Computed values

Al4Fe3Mn2 in P-3m1, No. 164, at 4 GPa
functional: PBEsol+DMFT
electronic specific heat coefficient: 88.812 mJ/(mol K²)

Au3Ni4(1 0 0) surface in I4/mmm, No. 139, 4.1 Å film
functional: PBEsol+DMFT
electronic specific heat coefficient: 148.05 mJ/(mol K²)

CrIrSe in Cmcm, on the lattice of CrIrTe
functional: PBEsol+DMFT
electronic specific heat coefficient: 3.921 mJ/(mol K²)

Mn4GaC2As in P-6m2, at 4.5 GPa
functional: PBEsol+DMFT
electronic specific heat coefficient: 144.08 mJ/(mol K²)

V5Te4 in I4/m, No. 87
functional: PBEsol+DMFT
electronic specific heat coefficient: 32.112 mJ/(mol K²)

Co3AsO8 in R-3m, No. 166, at 20 GPa
functional: PBEsol+DMFT
electronic specific heat coefficient: 83.86 mJ/(mol K²)

NiRu2Mo3 in P-6m2, No. 187
functional: PBEsol+DMFT
electronic specific heat coefficient: 14.808 mJ/(mol K²)

SmTiGe in I4/mmm, (100) surface, 4.0 Å film
functional: PBEsol+DMFT
electronic specific heat coefficient: 17.949 mJ/(mol K²)

LaCoAl5 in P4/mmm
functional: PBEsol+DMFT
electronic specific heat coefficient: 4.641 mJ/(mol K²)

Cu2Pt3Co in Pmm2, No. 25
functional: PBEsol+DMFT
electronic specific heat coefficient: 64.98 mJ/(mol K²)

Cu2AgO4 in Imma, No. 74, -0.5% biaxial strain in the (010) plane
functional: PBEsol+DMFT
electronic specific heat coefficient: 11.396 mJ/(mol K²)

Ni3Rh5 in I-4m2, No. 119
functional: PBEsol+DMFT
electronic specific heat coefficient: 61.280 mJ/(mol K²)

Ga5NiIr6(0 0 1) surface in Immm, No. 71, 12.7 Å film
functional: PBEsol+DMFT
electronic specific heat coefficient: 22.82 mJ/(mol K²)

Co4Ir2WMo in Amm2, No. 38
functional: PBEsol+DMFT
electronic specific heat coefficient: 27.544 mJ/(mol K²)

NiLa2P2 in I4/mmm, No. 139, -1.5% biaxial strain in the (100) plane
functional: PBEsol+DMFT
electronic specific heat coefficient: 4.270 mJ/(mol K²)

Ni2NbZrSi4 in P4mm, No. 99
functional: PBEsol+DMFT
electronic specific heat coefficient: 18.304 mJ/(mol K²)

Ga4Fe2Sc in I4/mmm, No. 139, at 2 GPa
functional: PBEsol+DMFT
electronic specific heat coefficient: 96.81 mJ/(mol K²)

Pt4Ti in R-3m, No. 166
functional: PBEsol+DMFT
electronic specific heat coefficient: 12.575 mJ/(mol K²)

PdFeSc2 in P4/mmm, No. 123
functional: PBEsol+DMFT
electronic specific heat coefficient: 3.548 mJ/(mol K²)

Ti2CaN3 in Immm, No. 71
functional: PBEsol+DMFT
electronic specific heat coefficient: 9.666 mJ/(mol K²)

MoTi2Se2Te4 in P3m1, No. 156
functional: PBEsol+DMFT
electronic specific heat coefficient: 11.160 mJ/(mol K²)

WCo4Al3 in I4/mmm
functional: PBEsol+DMFT
electronic specific heat coefficient: 45.784 mJ/(mol K²)

Au2NiAg3In2 in C222
functional: PBEsol+DMFT
electronic specific heat coefficient: 10.136 mJ/(mol K²)

TiNaSe2 in I-4m2, No. 119
functional: PBEsol+DMFT
electronic specific heat coefficient: 19.800 mJ/(mol K²)